Task: estimate the HSE06 hybrid DFT result for Gd7Ni8TiO16 (P-1).
Answer: volume of the conventional unit cell (32 atoms) 484.2 Å³

Task: estimate the PBE+D4 result for CaHg5 (F-43m).
Answer: volume of the conventional unit cell (Z = 4) 616.2 Å³ and volume per atom 25.68 Å³

Q: What does r2SCAN meta-GGA give for Ni4Rh2Cu3 (C2/m)?
A: The volume of the conventional unit cell is 210.2 Å³ and the number of formula units Z is 2.

Q: What does mBEEF give for LaSO (Cmce)?
A: The volume of the conventional unit cell (24 atoms) is 469.6 Å³.

Q: What does r2SCAN meta-GGA give for Fe3GaAs2 (R-3m)?
A: The volume of the conventional unit cell (hexagonal axes, Z = 3) is 268.2 Å³.

Task: estimate the r²SCAN+U+rVV10 result for BiTiO3 (P-1).
Answer: volume of the conventional unit cell 1117 Å³, number of formula units Z 16 and volume per atom 13.96 Å³

Q: What does r2SCAN meta-GGA give for L12 Sc3In?
A: The volume of the conventional unit cell (4 atoms) is 92.64 Å³ and the volume per atom is 23.16 Å³.

Task: estimate the r²SCAN+rVV10 result for Ba2Y9P8 (P-3m1).
Answer: volume of the conventional unit cell 508.2 Å³ and number of formula units Z 1

Q: What does r²SCAN+rVV10 give for CaAgSb (Pnma)?
A: The volume of the conventional unit cell is 294.6 Å³ and the number of formula units Z is 4.

Q: What does DFT (PBE) give for NdCu2O4 (C2/c)?
A: The volume of the conventional unit cell (Z = 4) is 334.6 Å³.

Q: What does r2SCAN meta-GGA give for Zr3Ga (P6_3/mmc)?
A: The volume of the conventional unit cell (Z = 2) is 165.2 Å³.

Task: estimate the LAK result for Ba2MgP2 (Cmc2_1).
Answer: volume of the conventional unit cell (20 atoms) 623.6 Å³

Task: estimate the vdW-DF result for LiCa2PSe (P4/mmm).
Answer: volume of the conventional unit cell 135.5 Å³ and number of atoms in the cell 5

Task: estimate the vdW-DF3-opt2 result for Li4OBrCl (Cmcm).
Answer: volume of the conventional unit cell (28 atoms) 392.9 Å³

Q: What does r2SCAN meta-GGA give for Ti8Ru6CuAg (Fmm2)?
A: The volume of the conventional unit cell is 943.8 Å³, the number of atoms in the cell is 64 and the volume per atom is 14.75 Å³.

Task: estimate the r²SCAN+rVV10 result for CuGePS (Pca2_1).
Answer: volume of the conventional unit cell (16 atoms) 296.3 Å³